DFT-r2SCAN gives the (112) facet of PbZrO4 (space group #88) (terminated by 2 O, with O beneath) a calculated band gap at the surface of 1.41 eV.
r2SCAN+rVV10 gives the (111) facet of SnO (space group #64) (SnO-terminated, with O beneath) a calculated band gap at the surface of 1.64 eV.
DFT-r2SCAN gives the (102) facet of SrZnO2 (space group #62) (O-terminated, with ZnO, Zn and O beneath) a calculated band gap at the surface of 1.63 eV.
DFT-r2SCAN predicts that the (001) facet of Ho2Zn(SO4)2(TeO3)2 (space group #2) (Ho-terminated, with O beneath) (remark: 4f levels left out) has a calculated band gap at the surface of 4.39 eV.
r2SCAN+U predicts that the (111) facet of AlWO4 (space group #65) (terminated by 2 O, with AlW beneath) has a calculated band gap at the surface of 2.07 eV.
r2SCAN+rVV10 gives the (0001) facet of TlTmTe2 (space group #166) (terminated by a half layer of Tl, with Te beneath) (remark: 4f levels left out) a calculated band gap at the surface of 0.76 eV.
DFT-r2SCAN gives the (100) surface of SrSc2O4 (space group Pnma) (ending in Sr over O) a calculated band gap at the surface of 3.05 eV.
DFT-r2SCAN predicts that the (010) surface of marcasite LiO2 (space group Pnnm) (ending in O over Li) has a calculated band gap at the surface of 0.23 eV.
r2SCAN+rVV10 gives the (102) facet of RbSn2Br5 (space group #140) (Sn-terminated, with Br beneath) a calculated band gap at the surface of 2.54 eV.
DFT-r2SCAN gives the (10-1) surface of La2Ti4O11 (space group C2/c) (ending in O over O and La) a calculated band gap at the surface of 3.49 eV.
DFT-r2SCAN predicts that the (100) facet of Ca2TiO4 (space group #139) (Ca2TiO4-terminated, with Ca2TiO4 beneath) has a calculated band gap at the surface of 2.17 eV.
r2SCAN+rVV10 gives the (101) facet of K2SeBr6 (space group #128) (Br-terminated, with KBr beneath) a calculated band gap at the surface of 2.00 eV.
r2SCAN+U predicts that the (11-22) surface of CsFe3(SeO3)2F6 (space group P-3m1) (ending in O over half a plane of F, O, half a plane of Se, Fe, half a plane of F, F, O, O, CsFe and O) has a calculated band gap at the surface of 1.96 eV.
DFT-r2SCAN gives the (331) facet of ceria (CeO2) (space group #225) (O-terminated, with Ce beneath) a calculated band gap at the surface of 2.20 eV.
DFT-r2SCAN predicts that the (10-11) facet of CdGeO3 ilmenite (O-terminated, with Ge beneath) has a calculated band gap at the surface of 2.16 eV.